r2SCAN+rVV10 run on 33.3Ta2O5-40TiO2-26.7PbO glass (mol%) (remark: a learned potential made the glass) finished: mean Born charge (O) = -2.60 e, mean Born charge (Pb) = 3.36 e, mean Born charge (Ta) = 6.24 e, mean Born charge (Ti) = 5.13 e